Task: estimate the GGA-PBEsol result for HfCoSi (Pnma) (+2.4% biaxial strain in the (001) plane, other dimensions held).
Answer: theoretical E_gap 0.00 eV

Q: What does r2SCAN+U+rVV10 give for Cl4 Cs1 Fe1 Rb1 (#2)?
A: The mean Bader charge on cesium atoms is 0.88 e, the mean Bader charge on rubidium atoms is 0.86 e, the mean Bader charge on iron atoms is 1.28 e and the mean Bader charge on chlorine atoms is -0.76 e.